Simulation summary

Task: estimate the PET-OMat-S (machine-learned potential) result for TiPtCoCu (No. 11).
Answer: volume of the unit cell (Z = 2) 106.6 Å³

Q: What does r2SCAN give for Ba2Hg2Te3F2 (No. 119)?
A: The volume of the unit cell (18 atoms) is 540.2 Å³ and the volume per atom is 30.01 Å³.

Task: estimate the r²SCAN+rVV10 result for chromium(II) hydrazinium sulfate (No. 2).
Answer: volume of the unit cell (25 atoms) 212.8 Å³

Q: What does r2SCAN give for Y2Ir5B4 (Fmmm)?
A: The volume of the unit cell is 605.4 Å³, the number of formula units Z is 4 and the volume per atom is 13.76 Å³.

Q: What does r2SCAN give for V12MnGa3 (No. 47)?
A: The volume of the unit cell is 213.0 Å³ and the number of formula units Z is 1.

Q: What does LDA give for Si5Ge11 (No. 6)?
A: The volume of the unit cell is 336.2 Å³ and the number of atoms in the cell is 16.

Q: What does PBE give for ZrNi2 (Fd-3m)?
A: The volume of the unit cell (Z = 8) is 338.6 Å³.

Q: What does HISS give for RhAs (P63/mmc)?
A: The volume of the unit cell is 62.65 Å³ and the number of formula units Z is 2.

Q: What does CHGNet 0.3.0 (machine-learned potential) give for Mn3Fe3Ge2 (No. 187)?
A: The volume of the unit cell (Z = 1) is 96.09 Å³.

Task: estimate the PBE+D3(BJ) result for ZrSnN2Cl2 (C2/m).
Answer: volume of the unit cell (24 atoms) 418.1 Å³ and volume per atom 17.42 Å³

Q: What does r2SCAN give for Sn2Pb2GeSTe4 (No. 44)?
A: The volume of the unit cell (Z = 2) is 633.5 Å³.

Task: estimate the PBEsol result for BaMn2Bi2 (I4/mmm) (remark: not the ground state).
Answer: volume of the unit cell 272.3 Å³ and number of formula units Z 2

Task: estimate the PET-OMAD-S (machine-learned potential) result for GaAl5As6 (No. 8).
Answer: volume of the unit cell (Z = 2) 548.9 Å³ and volume per atom 22.87 Å³

Task: estimate the MS1 result for CsKLi2ZrS4 (No. 3).
Answer: volume of the unit cell (Z = 1) 256.2 Å³

Q: What does HSE06 give for chalcopyrite silver indium selenide (No. 122)?
A: The volume of the unit cell (16 atoms) is 452.5 Å³.

Task: estimate the r2SCAN result for CSi5 (No. 156).
Answer: volume of the unit cell 100.5 Å³ and number of formula units Z 1

Task: estimate the PBEsol result for Ni2CuAl4 (No. 139).
Answer: volume of the unit cell 187.2 Å³ and number of atoms in the cell 14

Q: What does r2SCAN give for PdAu4In (No. 2)?
A: The volume of the unit cell is 105.5 Å³, the number of formula units Z is 1 and the volume per atom is 17.59 Å³.

Q: What does PET-OMat-S (machine-learned potential) give for Ba5S4Se (C2/m)?
A: The volume of the unit cell (20 atoms) is 687.5 Å³.

Q: What does r2SCAN give for Mo3Au2N2 (No. 194)?
A: The volume of the unit cell (Z = 2) is 181.3 Å³ and the volume per atom is 12.95 Å³.

Task: estimate the r2SCAN result for LiAuP2 (No. 12).
Answer: volume of the unit cell 152.6 Å³ and number of atoms in the cell 8

Q: What does PET-OMat-S (machine-learned potential) give for Mn3FeCo4 (No. 47)?
A: The volume of the unit cell (Z = 1) is 93.31 Å³.

Task: estimate the PET-MAD-S 1.6+D3(BJ) (machine-learned potential) result for Mg3Zn2STe4 (No. 8).
Answer: volume of the unit cell 578.9 Å³ and number of atoms in the cell 20

Task: estimate the PW91 result for cuprite (cuprous oxide).
Answer: volume of the unit cell (6 atoms) 79.79 Å³